DFT results

* NiPd3Cu2 (space group P-3m1), double counting: fixed, bands: r2scan, kelvin: 600: r2SCAN+DMFT at 600 K with a fixed double counting magnetic ions' share of the states at the poorer edge of the gap by DMFT, taken as 0 if there is no gap or a wide band sets it 0.00 %
* HfMo2C2 (space group R-3m): MACE-MPA-0 (machine-learned potential) formation energy -0.5 eV/atom